First-principles data

## MgCdGa4O8 (F-43m)
MACE-MPA-0 (machine-learned potential) results
unit cell volume (56 atoms): 635.5 Å³

## CaLa2Ni2 (P4/mbm)
DFT-r2SCAN results
unit cell volume (Z = 2): 250.0 Å³

## CdCN2 (cadmium cyanamide) (R-3m)
optB88-vdW results
unit cell volume (hexagonal axes, 12 atoms): 163.1 Å³

## BaSnScNbO6 (R3m)
DFT-HSE06 results
unit cell volume (hexagonal axes, 30 atoms): 415.9 Å³
volume per atom: 13.87 Å³

## ZrSn3S6Se2 (R-3m)
DFT-PBEsol results
unit cell volume (hexagonal axes): 864.1 Å³
number of formula units Z: 3

## Mg2Hg2SSe3 (P3m1)
MS1 results
unit cell volume: 217.2 Å³
number of formula units Z: 1

## LiTi2PbO6 (C2/c)
MACE-MPA-0 (machine-learned potential) results
unit cell volume (40 atoms): 564.2 Å³
volume per atom: 14.11 Å³

## TiSiO4 (titanium orthosilicate) (I-4)
DFT-PBE results
unit cell volume (12 atoms): 251.2 Å³

## SrZrN2 (P63/mmc)
DFT-r2SCAN results
unit cell volume (Z = 2): 115.8 Å³
volume per atom: 14.48 Å³

## δ-tantalum nitride (Fm-3m)
DFT-PBEsol results
unit cell volume (8 atoms): 83.65 Å³
volume per atom: 10.46 Å³

## PdCr2Te4 (Fd-3m)
r2SCAN+rVV10 results
unit cell volume (Z = 8): 1417 Å³

## SrMgAg2In2 (C2/m)
r2SCAN+D4 results
unit cell volume (12 atoms): 295.2 Å³

## Zr2Zn2Al3In (Fmmm)
DFT-HSE06 results
unit cell volume: 565.3 Å³
number of atoms in the cell: 32

## Nb8Se3S (I4mm)
r2SCAN+D3(BJ) results
unit cell volume (24 atoms): 440.0 Å³

## Mo6AgSe8 (R-3)
DFT-r2SCAN results
unit cell volume (hexagonal axes, Z = 3): 944.9 Å³

## AlB2-type HfB2 (P6/mmm)
DFT-HSE06 results
unit cell volume (Z = 1): 29.60 Å³

## La7Sc (P-6m2)
DFT-PBEsol results
unit cell volume: 263.4 Å³
number of formula units Z: 1
volume per atom: 32.92 Å³

## Ni6Be5Si4 (P-3m1)
DFT-PBEsol results
unit cell volume: 160.3 Å³
number of atoms in the cell: 15

## Bi3SbSe2Te4 (R3m)
GFN1-xTB (tight binding) results
unit cell volume (hexagonal axes): 858.7 Å³
number of formula units Z: 3
volume per atom: 28.62 Å³

## KPbSb (P63mc)
DFT (LDA) results
unit cell volume: 209.6 Å³
number of atoms in the cell: 6

## GaAl2P3 (P3m1)
DFT-r2SCAN results
unit cell volume (6 atoms): 122.4 Å³

## Mn2SnO6 (P-31m)
r2SCAN+rVV10 results
unit cell volume (9 atoms): 89.46 Å³

## MnRuOCl4 (C2/m)
r2SCAN+U results
unit cell volume (Z = 2): 277.1 Å³

## CuCo4S8 (F-43m)
DFT-r2SCAN results
unit cell volume (Z = 4): 822.1 Å³